{"formula": "TiGe2(010)/Ge(001) contact", "xc": "HSE06 hybrid DFT", "remark": "an idealized interface; the same calculation in r2SCAN failed its lab check", "electron barrier [eV]": 0.59, "hole barrier [eV]": 0.16}
{"formula": "monoclinic Hf2ZrNi2Pd2Sb4", "sg": "No. 6", "case": "Sb-121 Moessbauer spectrometry", "xc": "r2SCAN meta-GGA", "mean isomer shift against InSb [mm/s]": 1.95}
{"formula": "monoclinic LaMg11Rh", "sg": "No. 12", "xc": "r2SCAN meta-GGA", "shear modulus [GPa]": 25.4, "Young's modulus [GPa]": 64.4, "Poisson ratio": 0.27, "density [g/cm³]": 2.88, "hydrostatic bulk modulus [GPa]": 46.1, "universal anisotropy index": 0.81}
{"formula": "tetragonal LiBeAs", "sg": "No. 129", "case": "(101) surface, Li-terminated, with Be beneath", "xc": "r2SCAN meta-GGA", "outer atoms move out from slab middle (Li) [Å]": -0.31}
{"formula": "InS", "sg": "Pnnm", "case": "S vacancy, in the growth that favours it most", "xc": "r2SCAN with HSE06 band edges", "formation energy with Fermi level at valence band top (charge +2) [eV]": -1.10, "formation energy with Fermi level at valence band top (charge +1) [eV]": 0.41, "formation energy with Fermi level at valence band top (charge 0) [eV]": 1.19, "formation energy with Fermi level at valence band top (charge -1) [eV]": 2.89, "formation energy with Fermi level at valence band top (charge -2) [eV]": 4.81}
{"formula": "La6Ge2SiSe3", "sg": "C2/m", "xc": "r2SCAN+rVV10", "shear modulus [GPa]": 36.3, "Young's modulus [GPa]": 91.4, "Poisson ratio": 0.26, "density [g/cm³]": 5.79, "hydrostatic bulk modulus [GPa]": 62.7, "universal anisotropy index": 1.2}
{"formula": "rhombohedral GeSb2Se2Te2", "sg": "No. 166", "xc": "DFT (PBEsol)", "lowest optical phonon at the zone centre (negative if imaginary) [cm⁻¹]": 33.69}
{"formula": "monoclinic BaThWN4", "sg": "No. 11", "xc": "r2SCAN meta-GGA", "energy above hull [meV/atom]": 41, "cohesive energy [eV/atom]": 6.28, "density [g/cm³]": 7.56, "formation energy with spin-orbit coupling [eV/atom]": -1.262}